First-principles data

We ran r2SCAN+rVV10 on Tl3Ac2PuS6 (space group C2/m, no. 12) and found that its formation energy from the elements is -1.65 eV/atom.

When GaP(100) [F-43m] on CaWO4(001) [I41/a] is calculated with r2SCAN+rVV10 with HSE06 band edges, the VBO (film − the substrate) is 4.33 eV and the CBO (film − the substrate) is 0.962 eV.

We ran DFT-PBEsol on Ti4Ru2Fe4Ir2Zn3Ga (space group Fmm2, no. 42) (at a pressure of 6 GPa) and found that its average DOS within approximately ±0.4 eV of the Fermi level is 0.899 states/eV per atom, its spin polarisation near the Fermi level is -54.30 % and its maximum atom-resolved spin moment is 1.298 Bohr magnetons.

We ran r2SCAN+rVV10 on MgCdZn2Se4 (space group I-42m, no. 121) and found that its net spin moment is 0.00 μB per atom.